Crystal, Symmetry, Case, Method, Result
SrTaF7, P21/m, at 300 K, r2SCAN meta-GGA, median mean free path of heat carriers 3.3 nm; v_median of heat-carrying phonons 1.9 km/s; median lifetime of heat-carrying phonons 1.8 ps
rhombohedral CePa3Se8, "R-3m, #166", -, r²SCAN+rVV10, DOS at the Fermi level 0.46 per eV per atom
cubic Cs6F2O8STe, "F-43m, #216", "(111) biaxial strain, ε∥ = +3%, ε⊥ = 0", HSE06 hybrid DFT, effective mass of electrons 0.75 m_0
Ca3PtIn3Sn2, P-62m, -, r2SCAN meta-GGA, per-atom electron population of the occupied Pt(5d) states 9.1; band center ε_5d − EF of occupied Pt states -2.99 eV; per-atom electron population of the occupied In(5s) states 1.2; band center ε_5s − EF of occupied In states -5.70 eV; per-atom electron population of the occupied In(5p) states 2.4; band center ε_5p − EF of occupied In states -2.91 eV